Computed values

Ba2ZnP2 (Ibam); r2SCAN+rVV10; volume 28.2 Å^3/atom
CuAu-ordered copper indium telluride; r2SCAN+rVV10; per cent change in a-axis length for a unit-cell volume change of 1 per cent 0.35; Δc/c0 in percent at a ΔV/V0 of 1% 0.31
Pd2CuSn (P4/mmm), under 2 GPa pressure; DFT-PBEsol; lowest zone-center optical phonon frequency (negative if imaginary) 104.6 cm⁻¹
Na3TlRh2O6 (C2/m); r2SCAN shifted to the HSE06 gap; photon energy hν at the 1 per micron onset of direct absorption 3.09 eV; calculated optical absorption onset relative to Eg 0.39 eV; photon energy hν at the 10 per micron onset of direct absorption 3.28 eV; α_direct at λ = 589 nm 0.00 per μm; η_max of an ideal 0.5 μm thick solar cell (direct transitions only) 3.0 %
Ca5InSn4 (P4/mmm); DFT-r2SCAN; Fermi-level density of states 0.37 per eV per atom
CaLa2Ni2 (Cmmm), (100)-oriented surface, 8.3 Å thick layer; DFT-r2SCAN (remark: doubtful: the cells may differ in a second way, such as a distortion that only some of them made, so their differences needn't come from the stated change); work function Φ 2.30 eV
C4H8AgFN8 (P-1); r2SCAN+rVV10; electron effective mass at 3° from [101] 0.80 m0; conduction-band effective mass 19° off the ac-plane normal 2.6 m0; electron effective mass at 24° from [1−1−1] 13 m0
La2S3 (Pnma); r2SCAN+SOC (remark: The undoped crystal's own electrons and holes change the coefficient by 10 μV/K or more up to 10¹⁸ per cm³ at 900 K, and the second set's often at heavier doping and lower temperature too. Those values hang on the gap, and on giving electrons and holes the same relaxation time. r2SCAN usually makes a gap too narrow. HSE06 gives these bands a gap of 1.68 eV); undoped thermopower S at 900 K with relaxation time inversely proportional to the DOS -722 uV/K